Computed values

compound & space group & theory & result & observed \\
\hline
CsCaBr$_{3}$ (cesium calcium tribromide) & I4/mcm & r²SCAN+rVV10 & energy above hull (E$_{hull}$) 0.0 meV per atom; atomisation energy per atom 3.74 eV atom⁻¹; theoretical density 3.81 g cm⁻³ & CsCaBr3 (Pm-3m): density = 3.72 g/cm³ (Eu2+-doped) \\
RbGaGeSe$_{3}$ & Cmcm & r²SCAN+rVV10 & energy above hull (E$_{hull}$) 94 meV per atom; atomisation energy per atom 3.44 eV atom⁻¹; theoretical density 4.71 g cm⁻³ & - \\
C$_{14}$H$_{21}$NO & P2$_{1}$ & r²SCAN+rVV10 & energy above hull (E$_{hull}$) 133 meV per atom; atomisation energy per atom 4.58 eV atom⁻¹; theoretical density 1.27 g cm⁻³ & - \\
CuSbF$_{5}$ & C2/c & r²SCAN+U+rVV10 & energy above hull (E$_{hull}$) 46 meV per atom; theoretical density 4.73 g cm⁻³; SOC-corrected formation energy -2.176 eV atom⁻¹ & - \\
Ca$_{3}$PdP$_{2}$ & Pnma & DFT-r2SCAN & energy above hull (E$_{hull}$) 11 meV per atom; atomisation energy per atom 4.05 eV atom⁻¹; theoretical density 3.53 g cm⁻³ & - \\
Tl$_{2}$B$_{2}$Se$_{7}$ & C2/c & r²SCAN+rVV10 & energy above hull (E$_{hull}$) 0.0 meV per atom; atomisation energy per atom 3.56 eV atom⁻¹; theoretical density 5.82 g cm⁻³; SOC-corrected formation energy -0.243 eV atom⁻¹ & - \\
NiVO$_{4}$ & Cm & r²SCAN+U & energy above hull (E$_{hull}$) 136 meV per atom; theoretical density 4.86 g cm⁻³ & - \\